DFT results

formula; space group; case; method; ionized Ga impurity formation energy for E_F at the top of the valence band [eV]
Al6Be5Si5As16; P-4; Ga_{Si}; derived from HSE06, and from a hydrogen-like model (on r2SCAN's band mass), and from the study of a defect (r2SCAN, against HSE06's band edges); -0.35